Computed values

Formula, Symmetry, Functional, Result
AgIr(SO4)2, C2/m, HSE06, net moment per formula unit 0.00 μB
TiTa₃C₄, Pm3̄m, r2SCAN, magnetic moment 0.00 μB/formula unit